1. α-TiNBr (Pmmn): MACE-MPA-0+D3(BJ) (machine-learned potential) unit cell volume (Z = 2) 108.2 Å³
2. Cu4SiCS6 (C2): PBEsol unit-cell volume 417.3 Å³, number of formula units Z 2